Task: estimate the PBEsol result for Mo3Ni2 in #12.
Answer: unit cell volume 132.6 Å³, number of formula units Z 2 and volume per atom 13.26 Å³

Q: What does LDA give for Ga3Al2N4As in R3m?
A: The unit cell volume (hexagonal axes, Z = 3) is 384.7 Å³.

Task: estimate the MACE-MPA-0 (machine-learned potential) result for Rb2HgBi in Cmcm (remark: doubtful: it relaxed to a cell whose proportions differ from the given one's by over 8%).
Answer: unit cell volume (Z = 4) 709.9 Å³

Task: estimate the EAM (force field) result for Fe3Pt2Pd3Ni4 in #10.
Answer: unit cell volume (12 atoms) 151.5 Å³

Q: What does PBE give for Ni2Ge in #194?
A: The unit cell volume (6 atoms) is 71.54 Å³.

Task: estimate the r²SCAN result for Fe8Al in R-3.
Answer: unit cell volume (hexagonal axes) 320.8 Å³ and number of atoms in the cell 27

Q: What does PBE give for YNbO4 in #4?
A: The unit cell volume is 147.0 Å³ and the number of formula units Z is 2.

Task: estimate the r²SCAN result for LiInF4 in #88.
Answer: unit cell volume 262.1 Å³, number of formula units Z 4 and volume per atom 10.92 Å³